First-principles data

When B on C's site next to Mg on C's site in C [Fd-3m] is calculated with DFT-r2SCAN, the complex binding energy ((B_C–Mg_C)^0 formed from B_C^- + Mg_C^+, energy released on pairing) is 1.47 eV, the complex binding energy ((B_C–Mg_C)^- formed from B_C^- + Mg_C^0, energy released on pairing) is 0.66 eV and the complex binding energy ((B_C–Mg_C)^2- formed from B_C^- + Mg_C^-, energy released on pairing) is -1.15 eV.
When a missing Hf atom paired with a Ti-on-Hf substitution (V_Hf–Ti_Hf) in hafnon (HfSiO4) is calculated with DFT-HSE06 (remark: the host may rearrange around Ti_Hf–v_Hf(+2); the host may rearrange around v_Hf(+2)), the complex binding energy ((Ti_Hf–V_Hf)^2+ formed from Ti_Hf^0 + V_Hf^2+, energy released on pairing) is 0.71 eV.
When interstitial H paired with a missing Ti atom (H_i–V_Ti) in anatase TiO2 [#141] is calculated with DFT-r2SCAN (remark: the host may rearrange around v_Ti–H_i(+1); the host may rearrange around v_Ti(0)), the complex binding energy ((V_Ti–H_i)^+ formed from V_Ti^0 + H_i^+, energy released on pairing) is 0.81 eV.
We ran DFT-HSE06 on Al on Hf's site next to La on Zr's site in HfZrO4 [Pc] (an ordered alloy) (remark: Al_Hf–La_Zr(0) can rearrange into a lower defect; the host may rearrange around Al_Hf–La_Zr(0); Al_Hf–La_Zr can rearrange into a lower defect) and found that its complex binding energy ((Al_Hf–La_Zr)^0 formed from Al_Hf^0 + La_Zr^0, energy released on pairing) is 1.44 eV.
We ran DFT-HSE06 on a missing As atom paired with a Se-on-As substitution (V_As–Se_As) in zinc-blende GaAs (remark: Se_As–v_As(-2) can rearrange into a lower defect; Se_As–v_As can rearrange into a lower defect; v_As can rearrange into a lower defect) and found that its complex binding energy ((Se_As–V_As)^2- formed from Se_As^+ + V_As^- + 2 e⁻, energy released on pairing) is 0.73 eV.
We ran DFT-HSE06 on interstitial H paired with a Cl-on-Te substitution (H_i–Cl_Te) in zinc-blende CdTe and found that its complex binding energy (Fermi energy at the valence band edge, energy released on pairing) is -0.30 eV, its complex binding energy (Fermi energy at mid-gap, energy released on pairing) is 0.00 eV, its complex binding energy (Fermi energy at the conduction band edge, energy released on pairing) is 1.16 eV and its complex binding energy (neutral pair from neutral constituents, energy released on pairing) is 1.51 eV.
We ran DFT-r2SCAN on interstitial H paired with a S-on-P substitution (H_i–S_P) in zinc-blende GaP and found that its complex binding energy ((S_P–H_i)^2+ formed from S_P^+ + H_i^+, energy released on pairing) is -0.45 eV and its complex binding energy ((S_P–H_i)^0 formed from S_P^+ + H_i^-, energy released on pairing) is 0.88 eV.
We ran PBE0 on a Mg-on-Ga substitution paired with a Fe-on-Ga substitution (Mg_Ga–Fe_Ga) in β-Ga2O3 [#12] and found that its complex binding energy ((Fe_Ga–Mg_Ga)^+ formed from Fe_Ga^+ + Mg_Ga^0, energy released on pairing) is 0.43 eV, its complex binding energy ((Fe_Ga–Mg_Ga)^0 formed from Fe_Ga^0 + Mg_Ga^0, energy released on pairing) is 0.43 eV and its complex binding energy ((Fe_Ga–Mg_Ga)^- formed from Fe_Ga^0 + Mg_Ga^-, energy released on pairing) is 0.04 eV.